Simulation summary

Ca3Ga5 (space group Cmcm), positive charge carriers (holes) | r²SCAN + SOC (remark: The undoped crystal's own electrons and holes change the coefficient by 10 μV/K or more up to 10²¹ per cm³ at 300 K, up to 10²¹ at 600 K and up to 10²¹ at 900 K, and the second set's often at heavier doping and lower temperature too. Those values hang on the overlap, and on giving electrons and holes the same relaxation time. r2SCAN can close a real gap. HSE06 gives these bands no gap) | thermoelectric power at room temperature and a carrier density of 1e+18 cm⁻³ 5 μV/K | thermoelectric power at room temperature and a carrier density of 1e+19 cm⁻³ 5 μV/K | thermoelectric power at room temperature and a carrier density of 1e+21 cm⁻³ 4 μV/K
Ba2S4Sn (space group P21/c), CB electrons | HSE06 + SOC | thermoelectric power at room temperature and a carrier density of 1e+18 cm⁻³ -392 μV/K | thermoelectric power at room temperature and a carrier density of 1e+19 cm⁻³ -203 μV/K | thermoelectric power at room temperature and a carrier density of 1e+20 cm⁻³ -67 μV/K | thermoelectric power at room temperature and a carrier density of 1e+21 cm⁻³ -26 μV/K
CuAu-I ordered InGaAs2 (space group P-4m2), electrons | HSE06 + SOC | thermoelectric power at room temperature and a carrier density of 1e+18 cm⁻³ -122 μV/K | thermoelectric power at room temperature and a carrier density of 1e+19 cm⁻³ -37 μV/K
O9Sr4Ta2 (space group P63/m), positive charge carriers (holes) | HSE06 + SOC (remark: The holes are so heavy that they may hop rather than move in bands, which the calculation assumes) | thermoelectric power at room temperature and a carrier density of 1e+18 cm⁻³ 746 μV/K | thermoelectric power at room temperature and a carrier density of 1e+19 cm⁻³ 548 μV/K | thermoelectric power at room temperature and a carrier density of 1e+20 cm⁻³ 350 μV/K | thermoelectric power at room temperature and a carrier density of 1e+21 cm⁻³ 153 μV/K
CuNbN2 (space group R-3m), holes | HSE06 + SOC | thermoelectric power at room temperature and a carrier density of 1e+18 cm⁻³ 360 μV/K | thermoelectric power at room temperature and a carrier density of 1e+19 cm⁻³ 182 μV/K | thermoelectric power at room temperature and a carrier density of 1e+20 cm⁻³ 78 μV/K | thermoelectric power at room temperature and a carrier density of 1e+21 cm⁻³ 87 μV/K
Bi3AsS6 (space group Cmc21), holes | HSE06 + SOC | thermoelectric power at room temperature and a carrier density of 1e+18 cm⁻³ 662 μV/K | thermoelectric power at room temperature and a carrier density of 1e+19 cm⁻³ 464 μV/K | thermoelectric power at room temperature and a carrier density of 1e+20 cm⁻³ 268 μV/K | thermoelectric power at room temperature and a carrier density of 1e+21 cm⁻³ 83 μV/K
BaSiTe3 (space group P-1), CB electrons | r²SCAN + SOC (remark: The undoped crystal's own electrons and holes change the coefficient by 10 μV/K or more up to 10¹⁸ per cm³ at 900 K, and the second set's often at heavier doping and lower temperature too. Those values hang on the gap, and on giving electrons and holes the same relaxation time. r2SCAN usually makes a gap too narrow. HSE06 gives these bands a gap of 1.43 eV) | thermoelectric power at room temperature and a carrier density of 1e+18 cm⁻³ -593 μV/K | thermoelectric power at room temperature and a carrier density of 1e+19 cm⁻³ -397 μV/K | thermoelectric power at room temperature and a carrier density of 1e+20 cm⁻³ -215 μV/K | thermoelectric power at room temperature and a carrier density of 1e+21 cm⁻³ -55 μV/K
GeO4Ti (space group I-4m2), CB electrons | r²SCAN + SOC | thermoelectric power at room temperature and a carrier density of 1e+18 cm⁻³ -615 μV/K | thermoelectric power at room temperature and a carrier density of 1e+19 cm⁻³ -417 μV/K | thermoelectric power at room temperature and a carrier density of 1e+20 cm⁻³ -220 μV/K | thermoelectric power at room temperature and a carrier density of 1e+21 cm⁻³ -48 μV/K
Ca2LaO6Sb (space group P21/c), CB electrons | HSE06 + SOC | thermoelectric power at room temperature and a carrier density of 1e+18 cm⁻³ -467 μV/K | thermoelectric power at room temperature and a carrier density of 1e+19 cm⁻³ -273 μV/K | thermoelectric power at room temperature and a carrier density of 1e+20 cm⁻³ -113 μV/K | thermoelectric power at room temperature and a carrier density of 1e+21 cm⁻³ -63 μV/K
InP3O9 (space group Cc), holes | r²SCAN + SOC (remark: The holes are so heavy that they may hop rather than move in bands, which the calculation assumes) | thermoelectric power at room temperature and a carrier density of 1e+18 cm⁻³ 729 μV/K | thermoelectric power at room temperature and a carrier density of 1e+19 cm⁻³ 530 μV/K | thermoelectric power at room temperature and a carrier density of 1e+20 cm⁻³ 333 μV/K | thermoelectric power at room temperature and a carrier density of 1e+21 cm⁻³ 144 μV/K
LiOH·H2O (space group C2/m), CB electrons | HSE06 + SOC | thermoelectric power at room temperature and a carrier density of 1e+18 cm⁻³ -419 μV/K | thermoelectric power at room temperature and a carrier density of 1e+19 cm⁻³ -227 μV/K | thermoelectric power at room temperature and a carrier density of 1e+20 cm⁻³ -76 μV/K
N2O3Ti3 (space group Cmcm), CB electrons | r²SCAN + SOC | thermoelectric power at room temperature and a carrier density of 1e+18 cm⁻³ -569 μV/K | thermoelectric power at room temperature and a carrier density of 1e+19 cm⁻³ -372 μV/K | thermoelectric power at room temperature and a carrier density of 1e+20 cm⁻³ -193 μV/K | thermoelectric power at room temperature and a carrier density of 1e+21 cm⁻³ -66 μV/K
BaSb2Sr2 (space group P-3m1), CB electrons | HSE06 + SOC | thermoelectric power at room temperature and a carrier density of 1e+18 cm⁻³ -522 μV/K | thermoelectric power at room temperature and a carrier density of 1e+19 cm⁻³ -326 μV/K | thermoelectric power at room temperature and a carrier density of 1e+20 cm⁻³ -147 μV/K | thermoelectric power at room temperature and a carrier density of 1e+21 cm⁻³ -48 μV/K
B5Ba2LiO10 (space group P21/m), positive charge carriers (holes) | HSE06 + SOC | thermoelectric power at room temperature and a carrier density of 1e+18 cm⁻³ 696 μV/K | thermoelectric power at room temperature and a carrier density of 1e+19 cm⁻³ 498 μV/K | thermoelectric power at room temperature and a carrier density of 1e+20 cm⁻³ 301 μV/K | thermoelectric power at room temperature and a carrier density of 1e+21 cm⁻³ 115 μV/K
ilmenite-type LiNbO3 (space group R-3), holes | r²SCAN + SOC | thermoelectric power at room temperature and a carrier density of 1e+18 cm⁻³ 753 μV/K | thermoelectric power at room temperature and a carrier density of 1e+19 cm⁻³ 555 μV/K | thermoelectric power at room temperature and a carrier density of 1e+20 cm⁻³ 358 μV/K | thermoelectric power at room temperature and a carrier density of 1e+21 cm⁻³ 170 μV/K
IrF3 (iridium trifluoride) (space group R-3c), CB electrons | HSE06 + SOC | thermoelectric power at room temperature and a carrier density of 1e+18 cm⁻³ -760 μV/K | thermoelectric power at room temperature and a carrier density of 1e+19 cm⁻³ -562 μV/K | thermoelectric power at room temperature and a carrier density of 1e+20 cm⁻³ -365 μV/K | thermoelectric power at room temperature and a carrier density of 1e+21 cm⁻³ -180 μV/K